First-principles data

Within DFT (PBEsol), monoclinic CuGe<sub>2</sub>As<sub>3</sub> in Cc is found to have a total magnetic moment per formula unit of 0.00 μB.
tetragonal GaNbRh<sub>2</sub> in I4/mmm was studied in DFT (r2SCAN), where its total magnetic moment per formula unit equals 0.00 μB.
Within DFT (PBE), tetragonal Ir<sub>2</sub>BaP<sub>2</sub> in I4/mmm is found to have a total magnetic moment per formula unit of 0.00 μB.
Within DFT (r2SCAN), rhombohedral Cu<sub>4</sub>NaS<sub>4</sub> in R-3m is found to have a total magnetic moment per formula unit of 0.00 μB.